First-principles data

Crystal; Space group; Theory; Remark; Result; observed
ordered Ba3PI1.5Br0.5; No. 12; r2SCAN+rVV10; -; "electric field gradient (EFG) Vzz at phosphorus nuclei 0.54 ×10²¹ V/m²; (Vxx − Vyy)/Vzz at the P site 0.04; electric field gradient (EFG) Vzz at bromine nuclei 0.85 ×10²¹ V/m²; (Vxx − Vyy)/Vzz at the Br site 0.10; absolute value of the nuclear quadrupole coupling constant of bromine 6.35 MHz; highest Br NQR frequency 3.18 MHz"; -
Sb2SeS2; No. 166; r2SCAN+rVV10; -; E_f -0.23 eV/atom; -
Na2N2F; No. 12; DFT-LDA; doubtful: it includes the strain energy of another functional's geometry; E_f -1.26 eV/atom; -
hafnium mononitride; No. 194; r2SCAN meta-GGA; -; "shear modulus μ 170 GPa; Young's modulus E 424 GPa"; "HfN (Fm-3m): shear modulus 141 GPa (isotropic average); HfN (rock salt, Fm-3m): Young's modulus 411 GPa"
GaBAsSb; Cc; r2SCAN meta-GGA; -; frequency of the lowest Γ-point optical mode (negative values denote imaginary frequencies) 92.15 cm^-1; -
Sc4CoRh2Au; No. 166; r2SCAN meta-GGA; -; "plasma energy ħω_p 2.98 eV; RMS Fermi velocity 3.28 ×10⁵ m/s; ρ0λ product 19.6 ×10⁻¹⁶ Ω m²; smallest intraband plasma frequency 2.60 eV; largest principal plasma frequency 3.15 eV; resistivity–mean free path product along the best axis 17.5 ×10⁻¹⁶ Ω m²"; -
LaAl2Ge2; P-3m1; SevenNet-0 (machine-learned potential); -; frequency of the lowest Γ-point optical mode (negative values denote imaginary frequencies) 70.01 cm^-1; -
YSc2ZrO; P4/mmm; r2SCAN meta-GGA; -; "electric field gradient (EFG) Vzz at zirconium nuclei -11.3 ×10²¹ V/m²; (Vxx − Vyy)/Vzz at the Zr site 0.11; absolute value of the nuclear quadrupole coupling constant of zirconium 48.2 MHz; highest Zr NQR frequency 14.4 MHz; electric field gradient (EFG) Vzz at oxygen nuclei 0.70 ×10²¹ V/m²; (Vxx − Vyy)/Vzz at the O site 0.25"; -